## AlNiRu2 (Fm-3m)
DFT-r2SCAN results
conventional cell volume: 203.6 Å³
number of formula units Z: 4
volume per atom: 12.72 Å³

## MoMgS4 (P2/c)
PET-OMAD-S (machine-learned potential) results
unit cell volume (12 atoms): 237.8 Å³

## NiPtFe2 (Pmmm)
DFT-PBEsol results
cell volume: 49.04 Å³
number of atoms in the cell: 4
volume per atom: 12.26 Å³

## PbAuInO5 (Pna21)
r2SCAN+rVV10 results
unit cell volume (32 atoms): 385.9 Å³

## NbCu3S2O2 (Cmm2)
DFT-PBEsol results
cell volume: 293.6 Å³
number of formula units Z: 2
volume per atom: 18.35 Å³

## PdCuLiCl6 (P42nm)
DFT-r2SCAN results
unit cell volume: 379.4 Å³
number of atoms in the cell: 18

## Ge2SiC (P-6m2)
r2SCAN+rVV10 results
cell volume V: 88.74 Å³
number of formula units Z: 1

## NbKSe3 (R3m)
PET-MAD-S 1.6 (machine-learned potential) results
volume of the conventional unit cell (hexagonal axes, Z = 3): 415.9 Å³

## FeSrNC2 (P4/mmm)
DFT-PBE results
cell volume: 63.28 Å³
number of atoms in the cell: 5

## Li8Sb2Te (Immm)
DFT-r2SCAN results
volume of the conventional unit cell (22 atoms): 422.6 Å³

## ZnIn6SnN8 (P-42m)
DFT-PBEsol results
cell volume V: 240.1 Å³
number of formula units Z: 1

## RuCo3Hf2 (P63/mmc)
DFT-r2SCAN results
cell volume V: 171.4 Å³
number of formula units Z: 2
volume per atom: 14.28 Å³

## Pt3P7 (P21/c)
r2SCAN+rVV10 results
cell volume: 938.4 Å³
number of atoms in the cell: 60

## YLiSSe (R3m)
DFT (LDA) results
conventional cell volume (hexagonal axes, 12 atoms): 242.2 Å³

## Ni10HfSc (Pmmm)
DFT-r2SCAN results
volume of the conventional unit cell (12 atoms): 149.0 Å³
volume per atom: 12.42 Å³

## AgPt2Rh (P4/mmm)
DFT-r2SCAN results
unit-cell volume: 61.76 Å³
number of atoms in the cell: 4

## BiRhLa (Pnma)
DFT-PBE results
volume of the conventional unit cell: 300.1 Å³
number of formula units Z: 4

## cubic perovskite HgCsF3
DFT-PBE results
unit cell volume (Z = 1): 101.6 Å³

## PtHfSe4 (P2/m)
PET-OMat-S+D3(BJ) (machine-learned potential) results
unit-cell volume (6 atoms): 135.7 Å³

## NiY3Te (P21/m)
DFT-PBEsol results
volume of the unit cell (10 atoms): 249.6 Å³

## Bi3K4SbO12 (R3)
DFT-HSE06 results
volume of the conventional unit cell (hexagonal axes, Z = 3): 999.0 Å³

## ZnCu2Au (Pmmm)
PET-MAD-S 1.6 (machine-learned potential) results
unit cell volume (4 atoms): 54.27 Å³

## NbRuIrCu (Pmmm)
DFT-PBEsol results
cell volume: 55.78 Å³
number of formula units Z: 1

## CrCsBr3 (C2/c)
DFT-PBE results
unit cell volume: 692.2 Å³
number of formula units Z: 4